ε1-Cu3Ge (Pmmn) by r2SCAN meta-GGA -> unit cell volume (8 atoms) 99.07 Å³
TlFeF6 (R-3) by r²SCAN+U -> unit cell volume (hexagonal axes, Z = 3) 333.6 Å³, volume per atom 13.90 Å³
ZnTe (F-43m) by revPBE+D3(BJ) -> unit cell volume 222.1 Å³, number of atoms in the cell 8, volume per atom 27.76 Å³
TiNi5Te2 (I4/mmm) by r2SCAN meta-GGA -> unit cell volume 265.9 Å³, number of atoms in the cell 16
PbCuPF (P4/mmm) by DFT (PBEsol) -> unit cell volume (4 atoms) 73.80 Å³
BiTaO3 (Fd-3m) by r2SCAN meta-GGA -> unit cell volume (80 atoms) 1198 Å³
YSc3Ni4Bi4 (P-43m) by DFT (PBEsol) -> unit cell volume (12 atoms) 241.5 Å³, volume per atom 20.13 Å³
6R-TaSe2 (R3m) by r²SCAN+rVV10 -> unit cell volume (hexagonal axes) 399.4 Å³, number of atoms in the cell 18
Mn2InSbO6 (R3) by DFT (PBEsol) (remark: not the ground state) -> unit cell volume (hexagonal axes, 30 atoms) 355.3 Å³
BeUO4 (I41/amd) by r2SCAN meta-GGA -> unit cell volume (24 atoms) 261.8 Å³
LuScCr4Si4 (C2/m) by r2SCAN meta-GGA -> unit cell volume 319.2 Å³, number of atoms in the cell 20
GeZnO2 (P3m1) by MACE-MPA-0 (machine-learned potential) -> unit cell volume (12 atoms) 178.7 Å³, volume per atom 14.89 Å³
CoPd5 (Cmmm) by EAM (force field) -> unit cell volume 170.5 Å³, number of formula units Z 2
TiVSi2 (Pmc21) by TPSS -> unit cell volume (8 atoms) 109.9 Å³
molybdenum(IV) oxybromide (C2/c) by r²SCAN+U+rVV10 -> unit cell volume 828.8 Å³, number of atoms in the cell 32
Cr3Se3Br2Cl (P31m) by r²SCAN+rVV10 -> unit cell volume 203.8 Å³, number of atoms in the cell 9